- Sr$_{2}$TiIrO$_{6}$ (Fm$\bar{3}$m): r2SCAN shear modulus 95.6 GPa, Young's modulus 247 GPa, Poisson ratio 0.29, density 7.03 g/cm³, hydrostatic bulk modulus 196 GPa, universal anisotropy index 0.14
- Na16Hg3Te8 (I4/mmm): r2SCAN+rVV10 shear modulus 14 GPa, Young's modulus 35 GPa